Simulation summary

formula; space group; theory; result
GaFeGe2; Cmmm; r2SCAN; "volume of the conventional unit cell 127.7 Å³; number of atoms in the cell 8"
PdRhAs; P4/nmm; HISS; volume of the conventional unit cell (6 atoms) 91.17 Å³
MoCoPd3P5; P21/m; r2SCAN+rVV10; "volume of the conventional unit cell 566.8 Å³; number of formula units Z 4"
Bi2ScLi3; P-3m1; HSE06; "volume of the conventional unit cell 125.2 Å³; number of atoms in the cell 6; volume per atom 20.87 Å³"